Ir4HfLa2Si3 (P-4m2) by r2SCAN meta-GGA -> main component V_zz of the EFG tensor at La 7.81 ×10²¹ V/m², η_Q(La) 0.61, abs(C_Q) for La 38.9 MHz, position of the highest-frequency peak in the lanthanum NQR spectrum 8.01 MHz, η_Q(Hf) 0.00
In6AuNiPt4La6 (P-62m) by PET-OMat-S (machine-learned potential) -> Debye temperature from elastic constants 210.8 K
V2NbTaO6 (R3) by r²SCAN+U and HSE06 -> ε_∞ 7.67, ε_ion 10.9, real part of the refractive index 2.77, double refraction 0.090, normal-incidence reflectance below the band gap 0.220, electronic polarizability α_e 18.6 Å³ per formula unit
Fe4Pt5 (I4/mmm) by DFT (PBEsol) -> D(E) averaged from about 0.4 eV below to about 0.4 eV above E_F 0.987 states/eV per atom, electron spin polarization in an energy window around E_F -42.21 %, maximum local spin moment 2.927 μ_B
Bi2Mg2Ca (P-3m1), lithium replacing calcium by r²SCAN+rVV10 with HSE06 band edges -> acceptor level (0/-) above E_v 0.01 eV, acceptor level (0/-) below E_c 1.10 eV
pyrite-type GeN2 (Pa-3), hydrogen at an interstitial site by r²SCAN with HSE06 band edges -> transition level (+/-) above E_v 1.44 eV, transition level (+/-) below E_c 2.42 eV
LiCrP2S7 (C2) by r²SCAN+rVV10 -> total magnetic moment per atom 0.00 Bohr magnetons per atom
ZnCaTeO5 (C2/c) by DFT (PBEsol) -> average ε_∞ 4.021, static refractive index n(0) averaged over directions 2.005
Tl2InCl3 (Cmcm) by r²SCAN+rVV10 -> effective mass of electrons 0.53 mₑ
Al3Ir5Sc8Ba2(0 0 1) (I4/mmm) by DFT (PBEsol) -> surface formation energy 0.22 J m⁻²
Tm2Sn2O7 (Fd-3m), at 300 K by r2SCAN meta-GGA -> median heat-carrier MFP 23 nm, median heat-carrier speed 3.2 km/s, median phonon lifetime (heat-carrying modes) 6.8 ps
TlCdF3 (thallium cadmium fluoride) (R3c) by r2SCAN meta-GGA -> E_form -2.26 eV atom⁻¹
PaRb2I5Br (I4mm) by r²SCAN+rVV10 -> E_form -1.50 eV atom⁻¹
ZrAg2F6 (P-31m) by SevenNet-l3i5 (machine-learned potential) -> minimum optical phonon frequency ω_min at the Γ point (imaginary modes negative) 35.72 cm⁻¹
FeP2TeO8 (P-1) by r²SCAN+U -> elastic stiffness C11 54.7 GPa, elastic stiffness C12 -3.0 GPa, elastic stiffness C13 14.3 GPa, elastic stiffness C22 27.4 GPa, elastic stiffness C23 9.3 GPa, elastic stiffness C33 85.2 GPa
TaCoSi (Pnma), (012) surface, no spin by DFT (PBEsol) -> surface formation energy 3.14 J m⁻²
Ir4In3Pb3 (P2/c), 2 + 2 superlattice by HSE06 hybrid DFT -> D(E) averaged from about 0.4 eV below to about 0.4 eV above E_F 0.320 states/eV per atom
Ga2Zn2O5 (R3m), electrons in the conduction band by r²SCAN with spin–orbit coupling -> thermopower at 300 K for a doping level of 1e+18 cm⁻³ -309 uV/K, thermopower at 300 K for a doping level of 1e+19 cm⁻³ -132 uV/K, thermopower at 300 K for a doping level of 1e+20 cm⁻³ -35 uV/K
Bi2S6O21 (P-1), (100) surface, ending in 2 O (out of SO2) over O (out of SO), O, S (out of SO), S (out of SO2) and 2 O, from the bulk band edges by HSE06 hybrid DFT -> surface ionization energy 9.64 eV
C8H12N2O3 (P2_1) by r²SCAN with spin–orbit coupling -> valence-band spin splitting Δ_v 0.00 meV, spin splitting of the conduction band 0.00 meV
CrRbCl3 (P-1) by r2SCAN meta-GGA (remark: not the ground state) -> maximum local spin moment 3.585 μ_B
AlIrFeTi(1 1 1) (F-43m), no spin by r2SCAN meta-GGA (remark: may be polar) -> surface formation energy 3.23 J m⁻²
Ga3Cu3Te4Se2 (C2), silicon replacing gallium, site 4c at 0.12 1.0 0.86 by r²SCAN+rVV10 with HSE06 band edges -> donor level (+/0) above E_v 1.18 eV, donor level (+/0) below E_c 0.13 eV
Mn5Si3-type pentatitanium trisilicide, at 300 K by r2SCAN meta-GGA -> upper cut-off frequency enclosing 50% of the integrated spectral thermal conductivity κ(ω) 103 cm⁻¹, upper cut-off frequency enclosing 90% of the integrated spectral thermal conductivity κ(ω) 239 cm⁻¹
fergusonite lutetium niobate (C2/c), zirconium replacing lutetium by r²SCAN with HSE06 band edges (remark: further charges may be stable) -> full width at half maximum of the emission band at 300 K for hole capture at charge 0 0.64 eV
Sc2Se3 (scandium(III) selenide) (C2/m), (1 0 -1) facet, top layer Sc2Se3, then Sc2Se3 by r2SCAN meta-GGA -> surface formation energy 0.48 J m⁻²
D022 TaNi3 (I4/mmm), -1.2% biaxial strain in the (100) plane by HSE06 hybrid DFT -> minimum optical phonon frequency ω_min at the Γ point (imaginary modes negative) 169.6 cm⁻¹
GaH2(BH4) (gallaborane) (C2/c), electrons in the conduction band by HSE06 with spin–orbit coupling -> maximum S²σ/τ at 300 K 9.5 ×10¹⁰ W/(m K² s), maximum S²σ/τ at 600 K 23 ×10¹⁰ W/(m K² s), maximum S²σ/τ at 900 K 30 ×10¹⁰ W/(m K² s)
CH4N2O (P2_12_12), at 0.5 GPa by HSE06+D3(BJ) (remark: doubtful: it relaxed to a cell whose proportions differ from the given one's by over 8%) -> calculated E_gap 7.04 eV
Hg2Cu3I7 (C222_1), hydrogen at an interstitial site by the study of a defect in HSE06 (with r²SCAN+rVV10's lattice and size correction) -> donor level below the CBM (HSE06) 0.85 eV, HSE06 acceptor ionisation energy of the defect, measured from the top of the valence band 0.85 eV, ionisation energy of the defect's deepest level with respect to the nearer band edge (HSE06) 0.85 eV, HSE06 formation energy of H_i⁺ at the VBM (H2 gas reference) 1.28 eV
ZnHgMg2S4 (I-42m) by r²SCAN+rVV10 -> E_form -1.11 eV atom⁻¹
CdErCsTe3 (Cmcm), magnesium replacing erbium by r²SCAN+rVV10 with HSE06 band edges (remark: further charges may be stable; 4f levels left out) -> acceptor level (0/-) above E_v 0.37 eV, acceptor level (0/-) below E_c 1.83 eV